Calculated properties

[r2SCAN+rVV10 with HSE06 band edges] LiTlS [P4/nmm], F-for-S substitution (F_S), Δμ at the growth limit of lowest defect ΔH_f: ΔH_f (E_F = E_VBM + E_g/2) = 0.20 eV
[r2SCAN+U shifted to the HSE06 gap] Ca3Ni2V3O12 [I-42d]: calculated excess of the optical onset over the energy gap = 0.05 eV, direct optical absorption onset E_onset at 10 μm⁻¹ = 4.64 eV, α_direct at λ = 589 nm = 1.9 per μm, η_max of an ideal 0.5 μm thick solar cell (direct transitions only) = 18.2 %
[r2SCAN] Sc3Zn7Ga4 [C2/m]: L* = 81, redness (a*) = 0.00, CIELAB b* = 1, C* (CIELAB color) = 1
[r2SCAN] KNa4Cu3F12 [Im-3]: K 3p PDOS per atom integrated over occupied states = 6.0, K 3p-band center vs. E_F (occupied states) = -11.69 eV, Cu 3d PDOS per atom integrated over occupied states = 8.8, Cu 3d-band center vs. E_F (occupied states) = -2.19 eV, F 2p PDOS per atom integrated over occupied states = 5.7, F 2p-band center vs. E_F (occupied states) = -3.28 eV